Formula & Symmetry & Method & Result \\
\hline
SrMgVO4 & I4mm & MACE-MPA-0 (machine-learned potential) & conventional cell volume 176.3 Å³; number of atoms in the cell 14 \\
Y2VO5 & C2/c, no. 15 & r²SCAN+U & volume of the unit cell (64 atoms) 898.6 Å³ \\
Zr3PtNiZnAl3 & P-6 & GGA-PBEsol & conventional cell volume 150.1 Å³; number of atoms in the cell 9 \\
BeTe & P-3m1 & r²SCAN+rVV10 & unit cell volume (4 atoms) 94.88 Å³ \\